{"formula": "Fe-Pt-Ni compound FePt₃Ni₁₂", "sg": "P4/mmm", "xc": "MGGAC", "total spin moment per formula unit [μB]": 13.34}
{"formula": "Ca2Pd4Ga3", "sg": "Cmce", "xc": "DFT (r2SCAN)", "total spin moment per formula unit [μB]": 0.00}
{"formula": "orthorhombic chromium monoboride", "xc": "revPBE", "total spin moment per formula unit [μB]": 0.00}
{"formula": "Cs-K-Au compound CsK₂Au₂", "sg": "I4/mmm", "xc": "DFT (PBEsol)", "total spin moment per formula unit [μB]": 0.00}